Y6SnAs3S2 (C2/m) by r2SCAN meta-GGA → unscreened plasma energy of free electrons 3.23 eV, least unscreened plasma energy over polarisations 3.00 eV, lowest plasmon 16.26 eV, sunlight absorbed by an opaque piece 64 %, daylight through a 10 nm film 51 %, width of hyperbolic range 0.00 eV
Na4GeO4 (P-1), nickel-for-germanium substitution by r2SCAN with HSE06 band edges → emission width at 300 K (hole capture at charge -1) 0.57 eV